Compound & Symmetry & Theory & Spectral width of the indefinite-permittivity range [eV] & Average interband ε₂ between 800 and 2500 nm \\
\hline
Ag3Ni2Y2 & #65 & DFT-r2SCAN & 0.00 & 36 \\